DFT results

Formula; Functional; Remark; Cahill-Pohl minimum thermal conductivity at 300 K [W/(m K)]; Cahill-Pohl minimum thermal conductivity at high temperature [W/(m K)]; Longitudinal speed of sound [km/s]; Transverse speed of sound [km/s]
(SnO2)0.68(ZnO)0.32 glass; r2SCAN+rVV10; a learned potential made the glass; 0.96; 1.1; 5.19; 2.66